Calculations on tetragonal BeCdGe2P4 [I-4] with LDA yield a cell volume V (Z = 2) of 305.4 Å³.

Calculations on HfSnS2Se2 [P2/m] with PET-OMAD-S+D3(BJ) (machine-learned potential) yield a cell volume V of 133.1 Å³ and a number of formula units Z of 1.

With PBEsol, we obtain for orthorhombic Se4TaTi [Cmmm] a cell volume V of 268.3 Å³, a number of atoms in the cell of 12 and a volume per atom of 22.36 Å³.

With r2SCAN, we obtain for monoclinic Ag3Ba8Pt2 [C2/m] a cell volume V of 1174 Å³ and a number of formula units Z of 2.